Calculated properties

Within HSE06, ZrAs8O18 (C2/c) is found to have a theoretical lowest direct bandgap of 5.02 eV and a bandgap calculated with spin–orbit coupling (SOC) of 4.92 eV.
PtTiS4 (P2/m) was studied in r2SCAN+rVV10, where its principal component of the electric field gradient at the titanium site equals -1.18 ×10²¹ V/m², its ηQ(Ti) equals 0.64, its magnitude of CQ(Ti) equals 7.04 MHz and its highest Ti NQR frequency equals 1.44 MHz.
Within r2SCAN, BaZr(PO4)2 (P-3m1) is found to have an electron mass m* in the basal (ab) plane of 0.76 m_e and an electron effective mass along [001] of 2.4 m_e.
The (210) surface of Zr4Ru (I4/m) was studied in r2SCAN, where its surface energy γ equals 1.78 J/m².
Within r2SCAN, Mn2RhPt5 (Pbam) is found to have a bandgap calculated with spin–orbit coupling (SOC) of 0.00 eV.
a largely disordered Sr3Cr electrode on a-ZrO2, interfacial oxygen 2 nm⁻² was studied in r2SCAN (remark: a learned potential made the glass), where its separated-electrode WF equals 2.907 eV and its unrelaxed work of adhesion equals 3.299 J/m².
Within r2SCAN+U, TlTi2F7 (Cmmm) is found to have an electron effective mass m* of 6.30 m_e.
Within r2SCAN, Y2MnInC (P4/mmm) is found to have an average spin moment per Mn atom including induced moments of 3.46 Bohr magnetons.
Zn(HSeO3)2 (P2_1/c) was studied in r2SCAN, where its electron effective mass m* equals 2.40 m_e.
Within r2SCAN, the (100) surface of Pd2SeS3 (P21) (5.8 Å film) is found to have a surface EA of 4.74 eV.
CdAu2Sn (Pm) was studied in r2SCAN, where its heat of formation equals -0.15 eV per atom.
The (100) facet of BaAl2Te4 (P4/nbm) (12.7 Å thin film) was studied in PBEsol, where its surface EA equals 3.61 eV.
Ag2AuGaF6 (C2/m) was studied in r2SCAN, where its bandgap pressure coefficient αP equals -41.0 meV/GPa, its theoretical ∂Eg/∂(ln V) equals 2.08 eV, its theoretical aV (lowest direct gap) equals 1.37 eV and its bulk modulus B equals 50.8 GPa.
SrMg2Ir4Si4 (I-42m) (-2% [100] uniaxial strain) was studied in PET-MAD-S 1.6 (machine-learned potential), where its atomic volume equals 17.7 Å³ per atom.
SrCa2Co3N3 (Cmmm) (temperature: 300) was studied in r2SCAN (remark: without scattering by spins), where its lattice thermal conductivity along the most conductive direction at 300 K (BTE, r2SCAN) equals 64.46 W/(m K), its r2SCAN-BTE orientationally averaged lattice thermal conductivity at 300 K in the isotopically pure limit equals 27.39 W/(m K), its aa component of the lattice thermal conductivity tensor at 300 K (BTE with r2SCAN force constants) equals 6.36 W/(m K), its b-axis lattice thermal conductivity at 300 K from the Boltzmann transport equation with r2SCAN equals 9.40 W/(m K) and its c-axis lattice thermal conductivity at 300 K from the Boltzmann transport equation with r2SCAN equals 64.46 W/(m K).
Ge3Si7 (R3m) was studied in r2SCAN, where its atomic volume equals 20.9 Å³ per atom.